Computed values

crystal & theory & remark & result \\
\hline
P-3m1 Ta2C(01-11) on R-3m KLuS2(10-14) & r2SCAN+rVV10 with HSE06 band edges & this method failed a lab check: a barrier's change between two metals on one substrate & barrier height Φ$_{Bn}$ 0.82 eV; barrier height Φ$_{Bp}$ 2.46 eV \\
TiN(001) deposited on LaPO$_{4}$(001) & r2SCAN+rVV10 with HSE06 band edges & - & barrier height Φ$_{Bn}$ 2.07 eV \\
tetragonal TaAs(101)/hexagonal GaN(10-10) interface, fit 2 & r2SCAN+rVV10 with HSE06 band edges & this method failed a lab check: a barrier's change between two metals on one substrate & barrier height Φ$_{Bn}$ 0.942 eV; barrier height Φ$_{Bp}$ 2.26 eV \\
interface between ScNi$_{2}$ and H-terminated diamond(111) & r2SCAN with HSE06 band edges & this method failed its lab check & barrier height Φ$_{Bn}$ 3.29 eV; barrier height Φ$_{Bp}$ 2.00 eV \\